Calculated properties

At the r²SCAN level, Mg$_{2}$Ni$_{3}$IrSi$_{4}$ (P$\bar{4}$m2, #115) shows a states at the Fermi level per eV per atom of its element (Ni 3d) of 0.30, a states at the Fermi level per eV per atom of its element (Ir 5d) of 0.30 and a states at the Fermi level per eV per atom of its element (Si 3p) of 0.32.